DFT results

According to PET-OMat-S (machine-learned potential), Cd2MgSe3 [Cmc2_1] has a unit cell volume (Z = 4) of 693.0 Å³.

At the MACE-MPA-0 (machine-learned potential) level, Al4IrNi2Ru [Pmm2] shows a unit cell volume of 103.1 Å³ and a number of atoms in the cell of 8.

According to PET-OMat-S (machine-learned potential), Ba2Bi2Mn2O [P6_3/mmc] (remark: not the ground state) has a unit cell volume (Z = 2) of 427.7 Å³.

At the PET-OMat-S+D3(BJ) (machine-learned potential) level, Cd5S6Zn [P31m] shows a unit cell volume (Z = 1) of 289.9 Å³ and a volume per atom of 24.16 Å³.

At the DFT-HSE06 level, titanium (Ti) [Ibam] shows a unit cell volume of 207.2 Å³ and a number of atoms in the cell of 12.

According to DFT-PBEsol, AlF5Sn [Immm] has a unit cell volume of 208.4 Å³ and a number of formula units Z of 2.

According to r²SCAN+D3(BJ)-ATM, Ba3O9SnTi2 [P4/mmm] has a unit cell volume of 196.7 Å³ and a number of formula units Z of 1.

According to DFT-PBE, W2Ag [I4/mmm] has a unit cell volume of 98.82 Å³ and a number of formula units Z of 2.

According to DFT-r2SCAN, Ga3PtSr [I4mm] has a unit cell volume (10 atoms) of 204.2 Å³ and a volume per atom of 20.42 Å³.

At the r²SCAN+U level, Mn2O5Ti [Cc] shows a unit cell volume of 336.6 Å³, a number of atoms in the cell of 32 and a volume per atom of 10.52 Å³.

According to DFT-r2SCAN, MgY5 [P-6m2] has a unit cell volume of 193.2 Å³, a number of formula units Z of 1 and a volume per atom of 32.20 Å³.

At the DFT-PBEsol level, Hf2MgO6Zn [R3] shows a unit cell volume (hexagonal axes, 30 atoms) of 343.1 Å³.

According to DFT-r2SCAN, niobium phosphide (NbP) [P-6m2] has a unit cell volume of 31.98 Å³ and a number of formula units Z of 1.

At the MACE-MPA-0 (machine-learned potential) level, B2 RuAl [Pm-3m] shows a unit cell volume (Z = 1) of 27.25 Å³.

According to DFT-r2SCAN, Al2CaRu [Cmcm] has a unit cell volume (16 atoms) of 319.7 Å³ and a volume per atom of 19.98 Å³.

At the r²SCAN+D3(BJ)-ATM level, Sr2Ca2Zn2BiAs3 [Cm] shows a unit cell volume of 521.8 Å³ and a number of atoms in the cell of 20.

At the r²SCAN0 level, Br2CaCsI [I4/mcm] shows a unit cell volume (20 atoms) of 789.0 Å³.

At the PBE+D3 level, Fe3Al2Si3O12 [Ia-3d] (remark: D3 may have made this false) shows a unit cell volume (160 atoms) of 1538 Å³ and a volume per atom of 9.610 Å³.

At the DFT-r2SCAN level, ScTeZr [P4/nmm] shows a unit cell volume (Z = 2) of 136.7 Å³.

According to r²SCAN+rVV10, Al4GeTe [P4/nmm] has a unit cell volume (12 atoms) of 241.3 Å³ and a volume per atom of 20.11 Å³.

According to DFT (LDA), NbS4Te [C2/m] has a unit cell volume (12 atoms) of 249.4 Å³.

At the GFN1-xTB (tight binding) level, HfN4Si2 [R3m] shows a unit cell volume (hexagonal axes, 42 atoms) of 424.8 Å³ and a volume per atom of 10.11 Å³.

According to DFT-r2SCAN, AlCu2Ti [Fm-3m] has a unit cell volume of 213.9 Å³, a number of formula units Z of 4 and a volume per atom of 13.37 Å³.

According to DFT-r2SCAN, AsBGa3P3 [Amm2] has a unit cell volume (16 atoms) of 296.6 Å³.

According to rev-vdW-DF2, Pt2S6Ti [P-31m] has a unit cell volume of 174.1 Å³, a number of formula units Z of 1 and a volume per atom of 19.35 Å³.

At the DFT (LDA) level, barium diselenide (BaSe2) [C2/c] shows a unit cell volume (Z = 4) of 368.6 Å³.

According to DFT-r2SCAN, GdIrSi3 [I4mm] has a unit cell volume (10 atoms) of 172.0 Å³.

According to DFT-PBEsol, CoPtRuSi6 [I4mm] has a unit cell volume of 259.6 Å³ and a number of atoms in the cell of 18.

According to MS2, SSeSnSr [P4/mmm] has a unit cell volume (Z = 1) of 109.9 Å³.

At the r²SCAN+U level, Br2Cl4K2Np [I4/mmm] shows a unit cell volume (Z = 2) of 584.5 Å³ and a volume per atom of 32.47 Å³.

According to DFT-r2SCAN, BN4Sc3 [R-3m] has a unit cell volume (hexagonal axes, Z = 3) of 237.2 Å³ and a volume per atom of 9.885 Å³.

At the DFT-r2SCAN level, CoHf3 [Cmcm] shows a unit cell volume of 305.8 Å³ and a number of atoms in the cell of 16.